Within r²SCAN, AlHf2N in R-3m is found to have a D(E_F) of 0.33 per eV per atom.
Within r²SCAN, Mo3Sc in Immm is found to have a D(E_F) of 0.95 per eV per atom.
Within r²SCAN, In8IrYb2 in P4/mmm is found to have a D(E_F) of 0.37 per eV per atom.
Within r²SCAN, PtIrMoTa in Pmmm is found to have a D(E_F) of 0.44 per eV per atom.